Simulation summary

| formula | symmetry | method | result |
|---|---|---|---|
| Am2GeMoO8 | I-4 | r2SCAN | EFG V_zz (Ge) 2.32 ×10²¹ V/m²; Ge-site field-gradient asymmetry parameter 0.00; Ge NQCC (absolute value) 11.0 MHz; highest ν_NQR(Ge) 1.83 MHz; EFG V_zz (Mo) 9.86 ×10²¹ V/m²; Mo-site field-gradient asymmetry parameter 0.00 |
| cesium dysprosium lutetium sulfide (Cs2DyLuS4) | P-3m1 | r²SCAN+rVV10 | EFG V_zz (Cs) -19.1 ×10²¹ V/m²; Cs-site field-gradient asymmetry parameter 0.00; Cs NQCC (absolute value) 1.58 MHz; highest ν_NQR(Cs) 0.339 MHz; EFG V_zz (Lu) 5.84 ×10²¹ V/m²; Lu-site field-gradient asymmetry parameter 0.00 |
| C12H22CdCl2N4S2 | P-1 | r²SCAN+rVV10 | EFG V_zz (Cl) 6.02 ×10²¹ V/m²; Cl-site field-gradient asymmetry parameter 0.69; Cl NQCC (absolute value) 11.9 MHz; highest ν_NQR(Cl) 6.40 MHz |
| YMgZr2Ir4 intermetallic | R-3m | r2SCAN | EFG V_zz (Zr) 1.58 ×10²¹ V/m²; Zr-site field-gradient asymmetry parameter 0.00; Zr NQCC (absolute value) 6.72 MHz; highest ν_NQR(Zr) 2.02 MHz |
| CMn6NZn2 | P4/mmm | r2SCAN | EFG V_zz (Zn) 1.17 ×10²¹ V/m²; Zn-site field-gradient asymmetry parameter 0.00; Zn NQCC (absolute value) 3.45 MHz; highest ν_NQR(Zn) 1.03 MHz; EFG V_zz (C) 0.07 ×10²¹ V/m²; C-site field-gradient asymmetry parameter 0.00 |
| AgTaF6 | P-31c | r2SCAN | EFG V_zz (Ag) -2.75 ×10²¹ V/m²; Ag-site field-gradient asymmetry parameter 0.00; EFG V_zz (Ta) -3.34 ×10²¹ V/m²; Ta-site field-gradient asymmetry parameter 0.00; Ta NQCC (absolute value) 256 MHz; highest ν_NQR(Ta) 54.9 MHz |
| Ca3Pd2Zn3 intermetallic | Cmcm | r2SCAN | EFG V_zz (Pd) -2.69 ×10²¹ V/m²; Pd-site field-gradient asymmetry parameter 0.74; Pd NQCC (absolute value) 43.0 MHz; highest ν_NQR(Pd) 11.9 MHz |
| YMgAl2 intermetallic | P4/mmm | r2SCAN | EFG V_zz (Al) 2.12 ×10²¹ V/m²; Al-site field-gradient asymmetry parameter 0.77; Al NQCC (absolute value) 7.51 MHz; highest ν_NQR(Al) 2.06 MHz |
| CsZnCmS3 | Cmcm | r²SCAN+rVV10 | EFG V_zz (Cs) 5.73 ×10²¹ V/m²; Cs-site field-gradient asymmetry parameter 0.55; Cs NQCC (absolute value) 0.475 MHz; highest ν_NQR(Cs) 0.099 MHz; EFG V_zz (Zn) -5.01 ×10²¹ V/m²; Zn-site field-gradient asymmetry parameter 0.05 |
| Y3PdIn3Si2 | P-62m | r2SCAN | EFG V_zz (In) -10.0 ×10²¹ V/m²; In-site field-gradient asymmetry parameter 0.01; In NQCC (absolute value) 187 MHz; highest ν_NQR(In) 31.1 MHz; EFG V_zz (Si) -3.96 ×10²¹ V/m²; Si-site field-gradient asymmetry parameter 0.00 |
| Na4Al3Ge3O12Cl | P-43n | r2SCAN | EFG V_zz (Na) -0.112 ×10²¹ V/m²; Na-site field-gradient asymmetry parameter 0.00; Na NQCC (absolute value) 0.282 MHz; highest ν_NQR(Na) 0.141 MHz; EFG V_zz (Al) -0.089 ×10²¹ V/m²; Al-site field-gradient asymmetry parameter 0.00 |
| copper aluminum silicide (Cu8AlSi2) | Immm | r2SCAN | EFG V_zz (Al) -1.49 ×10²¹ V/m²; Al-site field-gradient asymmetry parameter 0.50; Al NQCC (absolute value) 5.30 MHz; highest ν_NQR(Al) 1.52 MHz; EFG V_zz (Si) 2.04 ×10²¹ V/m²; Si-site field-gradient asymmetry parameter 0.86 |
| Cs3PbBi2 intermetallic | Ibam | r²SCAN+rVV10 | EFG V_zz (Pb) 3.37 ×10²¹ V/m²; Pb-site field-gradient asymmetry parameter 0.28; EFG V_zz (Bi) -70.3 ×10²¹ V/m²; Bi-site field-gradient asymmetry parameter 0.67; Bi NQCC (absolute value) 717 MHz; highest ν_NQR(Bi) 115 MHz |
| ilmenite CdO3Sn | R-3 | r2SCAN | EFG V_zz (Cd) 4.49 ×10²¹ V/m²; Cd-site field-gradient asymmetry parameter 0.00; EFG V_zz (Sn) 3.82 ×10²¹ V/m²; Sn-site field-gradient asymmetry parameter 0.00; EFG V_zz (O) -5.77 ×10²¹ V/m²; O-site field-gradient asymmetry parameter 0.50 |
| zinc beryllium selenide (ZnBe2Se3) | Cc | r2SCAN | EFG V_zz (Zn) 0.66 ×10²¹ V/m²; Zn-site field-gradient asymmetry parameter 0.50; Zn NQCC (absolute value) 1.93 MHz; highest ν_NQR(Zn) 0.555 MHz |
| rubidium copper chloride (Rb3Cu2Cl7) | Ccce | r²SCAN+U+rVV10 | EFG V_zz (Cu) -12.1 ×10²¹ V/m²; Cu-site field-gradient asymmetry parameter 0.02; Cu NQCC (absolute value) 64.1 MHz; highest ν_NQR(Cu) 32.1 MHz |
| HfZn2Ga5 intermetallic | C2/m | r2SCAN | EFG V_zz (Hf) -5.57 ×10²¹ V/m²; Hf-site field-gradient asymmetry parameter 0.69; Hf NQCC (absolute value) 454 MHz; highest ν_NQR(Hf) 92.3 MHz; EFG V_zz (Zn) -6.07 ×10²¹ V/m²; Zn-site field-gradient asymmetry parameter 0.46 |
| BaIn3Bi4 | C2/m | r²SCAN+rVV10 | EFG V_zz (Ba) -3.36 ×10²¹ V/m²; Ba-site field-gradient asymmetry parameter 0.45; Ba NQCC (absolute value) 19.2 MHz; highest ν_NQR(Ba) 9.91 MHz |
| Au3Ga2Te4 | C2/c | r²SCAN+rVV10 | EFG V_zz (Ga) 4.23 ×10²¹ V/m²; Ga-site field-gradient asymmetry parameter 0.99; Ga NQCC (absolute value) 17.5 MHz; highest ν_NQR(Ga) 10.1 MHz |
| ordered Mg0.5Zn0.5In | P4/mmm | r2SCAN | EFG V_zz (Mg) -0.07 ×10²¹ V/m²; Mg-site field-gradient asymmetry parameter 0.00; Mg NQCC (absolute value) 0.350 MHz; highest ν_NQR(Mg) 0.105 MHz; EFG V_zz (Zn) 0.47 ×10²¹ V/m²; Zn-site field-gradient asymmetry parameter 0.00 |
| GaSSe2Y4 | P2/m | r2SCAN | EFG V_zz (Ga) 3.88 ×10²¹ V/m²; Ga-site field-gradient asymmetry parameter 0.12; Ga NQCC (absolute value) 16.0 MHz; highest ν_NQR(Ga) 8.03 MHz; EFG V_zz (S) -1.44 ×10²¹ V/m²; S-site field-gradient asymmetry parameter 0.50 |
| Ti2CoNi intermetallic | Amm2 | r2SCAN | EFG V_zz (Co) 2.43 ×10²¹ V/m²; Co-site field-gradient asymmetry parameter 0.39; Co NQCC (absolute value) 24.6 MHz; highest ν_NQR(Co) 5.20 MHz; EFG V_zz (Ni) 2.81 ×10²¹ V/m²; Ni-site field-gradient asymmetry parameter 0.11 |
| tetragonal BaO4W | - | r2SCAN | EFG V_zz (O) 1.79 ×10²¹ V/m²; O-site field-gradient asymmetry parameter 0.37; O NQCC (absolute value) 1.11 MHz; highest ν_NQR(O) 0.324 MHz |
| Ni6Be5B | Cmmm | r2SCAN | EFG V_zz (B) -0.09 ×10²¹ V/m²; B-site field-gradient asymmetry parameter 0.31; B NQCC (absolute value) 0.090 MHz; highest ν_NQR(B) 0.046 MHz |